At the optB88-vdW level, ZrPdAuPb (space group F-43m) shows a volume of the unit cell (Z = 4) of 322.3 Å³ and a volume per atom of 20.14 Å³.

According to r2SCAN+rVV10, Zr2IBr3 (space group P-6m2) has a volume of the unit cell of 316.2 Å³ and a number of formula units Z of 2.

According to DFT-PBE, LaBa2SbO6 (space group Fm-3m) has a volume of the unit cell of 666.0 Å³ and a number of formula units Z of 4.

According to hybrid DFT (HSE06), Ba6Cr5SiO16 (space group R3) has a volume of the unit cell (hexagonal axes) of 2426 Å³ and a number of atoms in the cell of 168.

At the DFT (r2SCAN) level, AcNi2As2 (space group I4/mmm) shows a volume of the unit cell of 186.9 Å³ and a number of atoms in the cell of 10.

At the DFT-PBEsol level, CuBaP (space group P6_3/mmc) shows a volume of the unit cell (Z = 2) of 134.9 Å³.

According to DFT-PBEsol, Al3In2As3P2 (space group R3m) has a volume of the unit cell (hexagonal axes) of 714.6 Å³ and a number of formula units Z of 3.

At the DFT-PBE level, Hg2PF (space group R3m) shows a volume of the unit cell (hexagonal axes, Z = 3) of 299.2 Å³.

At the DFT-PBEsol level, Ca2Ge3O8 (space group C2/m) shows a volume of the unit cell of 302.8 Å³, a number of atoms in the cell of 26 and a volume per atom of 11.65 Å³.

According to r2SCAN+rVV10, ZnNa2 (space group Pnma) has a volume of the unit cell (12 atoms) of 340.2 Å³ and a volume per atom of 28.35 Å³.

According to DFT (LDA), YSc2AlN4 (space group Pmmm) has a volume of the unit cell of 88.69 Å³ and a number of atoms in the cell of 8.

At the DFT (r2SCAN) level, Tl3Ag3TeSe5 (space group Cm) shows a volume of the unit cell (Z = 2) of 581.1 Å³.

At the rVV10 level, hexagonal close-packed Ar (remark: doubtful: two programs disagree under rVV10) shows a volume of the unit cell of 69.25 Å³, a number of atoms in the cell of 2 and a volume per atom of 34.63 Å³.

At the r2SCAN+rVV10 level, Mg2RbAsI2 (space group P-4m2) shows a volume of the unit cell of 207.3 Å³ and a number of atoms in the cell of 6.

At the DFT (r2SCAN) level, Ga3InP3Sb (space group P3m1) shows a volume of the unit cell of 189.4 Å³ and a number of atoms in the cell of 8.

At the DFT (r2SCAN) level, PbTi2LiO6 (space group C2/c) shows a volume of the unit cell (40 atoms) of 546.9 Å³ and a volume per atom of 13.67 Å³.

At the DFT (r2SCAN) level, Ba4AsSe2Br (space group P2/m) shows a volume of the unit cell (8 atoms) of 300.0 Å³ and a volume per atom of 37.49 Å³.

According to r2SCAN+rVV10, Sc4AsS3 (space group I4/mmm) has a volume of the unit cell (16 atoms) of 292.0 Å³.

According to DFT (r2SCAN), NiPtSi (space group P4/nmm) has a volume of the unit cell of 75.90 Å³, a number of formula units Z of 2 and a volume per atom of 12.65 Å³.

At the DFT-PBE level, Ba2LiNaSb2 (space group P-62m) shows a volume of the unit cell of 619.0 Å³, a number of formula units Z of 3 and a volume per atom of 34.39 Å³.

At the vdW-DF-C09 level, half-Heusler ZnLiP shows a volume of the unit cell of 186.7 Å³ and a number of formula units Z of 4.

According to DFT-PBEsol, ZrSiO4 (space group Cmc21) has a volume of the unit cell (24 atoms) of 561.8 Å³.

According to DFT-PBEsol, CdGeAs2 (space group Aem2) has a volume of the unit cell of 804.8 Å³ and a number of atoms in the cell of 32.

According to DFT (r2SCAN), rock-salt HgTe (space group Fm-3m) has a volume of the unit cell (8 atoms) of 226.7 Å³.